Simulation summary

Task: estimate the GGA-PBEsol result for PdSe in No. 225.
Answer: unit cell volume (Z = 4) 140.9 Å³

Task: estimate the r²SCAN result for ZnFeMn6Si2 in No. 87.
Answer: unit cell volume (Z = 4) 492.0 Å³

Task: estimate the r²SCAN result for Ir3Sr2Ge in No. 166.
Answer: unit cell volume (hexagonal axes) 342.9 Å³ and number of formula units Z 3

Task: estimate the r2SCAN+rVV10 result for Nb2IrS6 in C2/m.
Answer: unit cell volume (18 atoms) 344.9 Å³

Task: estimate the GGA-PBEsol result for AlInPAs in No. 160.
Answer: unit cell volume (hexagonal axes, 24 atoms) 578.0 Å³

Task: estimate the r2SCAN+rVV10 result for SnPb7Te8 in No. 225.
Answer: unit cell volume 2168 Å³, number of atoms in the cell 64 and volume per atom 33.88 Å³

Task: estimate the GGA-PBEsol result for Lu2Sc4TaO12 in P1.
Answer: unit cell volume (Z = 1) 222.1 Å³

Q: What does GGA-PBEsol give for Pt3PdGe2Si2 in No. 6?
A: The unit cell volume (8 atoms) is 123.9 Å³.

Task: estimate the r2SCAN+U result for K2TlUCl8 in P2/m.
Answer: unit cell volume (Z = 1) 432.1 Å³ and volume per atom 36.01 Å³

Q: What does GGA-PBE give for HfTiC2 in No. 123?
A: The unit cell volume is 45.89 Å³ and the number of formula units Z is 1.

Task: estimate the DFT-LDA result for NbTaCN in No. 156.
Answer: unit cell volume (Z = 1) 52.53 Å³ and volume per atom 13.13 Å³

Task: estimate the GGA-PBEsol result for Be2Ge2P3Sb in No. 5.
Answer: unit cell volume (16 atoms) 303.4 Å³